Compound & Symmetry & System & Functional & Remark & ΔE$_{sub}$ [eV] \\
\hline
intermetallic Sr$_{2}$Ca$_{2}$Au & #12 & yttrium dopant on a strontium site (YSr), site fraction 1/12 & PET-MAD-S 1.6 (machine-learned potential) & doubtful: the cells may differ in a second way, such as a distortion that only some of them made, so their differences needn't come from the stated change & 0.39 \\